{"compound": "RbEuSiS4", "space_group": "P212121", "system": "at 600 K", "method": "r2SCAN+rVV10", "Λ_median of heat-carrying phonons [nm]": 9.3, "median speed of heat-carrying phonons [km/s]": 1.8, "median τ of heat-carrying phonons [ps]": 4.4}
{"compound": "BaSn3O4", "space_group": "P-62c", "system": "at 600 K", "method": "DFT-r2SCAN", "Λ_median of heat-carrying phonons [nm]": 18, "median speed of heat-carrying phonons [km/s]": 2.1, "median τ of heat-carrying phonons [ps]": 8.9}
{"compound": "Gd₅Y₃O₁₂", "space_group": "I2₁2₁2₁, orthorhombic", "system": "300 K", "method": "DFT-r2SCAN", "Λ_median of heat-carrying phonons [nm]": 140, "median speed of heat-carrying phonons [km/s]": 2.9, "median τ of heat-carrying phonons [ps]": 42}
{"compound": "Y₃Bi₅O₁₂", "space_group": "I-43m, cubic", "system": "300 K", "method": "DFT-r2SCAN", "Λ_median of heat-carrying phonons [nm]": 27, "median speed of heat-carrying phonons [km/s]": 2.1, "median τ of heat-carrying phonons [ps]": 9.2}
{"compound": "PrHo₃S₆", "space_group": "P2₁/m, monoclinic", "system": "600 K", "method": "DFT-r2SCAN", "Λ_median of heat-carrying phonons [nm]": 19, "median speed of heat-carrying phonons [km/s]": 2.2, "median τ of heat-carrying phonons [ps]": 8.8}
{"compound": "CdInPS", "space_group": "R3m, rhombohedral", "system": "600 K", "method": "r2SCAN+rVV10", "Λ_median of heat-carrying phonons [nm]": 68, "median speed of heat-carrying phonons [km/s]": 2.2, "median τ of heat-carrying phonons [ps]": 30}
{"compound": "CrGeTe₃", "space_group": "R-3, rhombohedral", "system": "300 K", "method": "r2SCAN+rVV10", "Λ_median of heat-carrying phonons [nm]": 94, "median speed of heat-carrying phonons [km/s]": 2.0, "median τ of heat-carrying phonons [ps]": 45}
{"compound": "SrBi₃CuS₆", "space_group": "Pmc2₁, orthorhombic", "system": "300 K", "method": "DFT-r2SCAN", "Λ_median of heat-carrying phonons [nm]": 21, "median speed of heat-carrying phonons [km/s]": 1.6, "median τ of heat-carrying phonons [ps]": 12}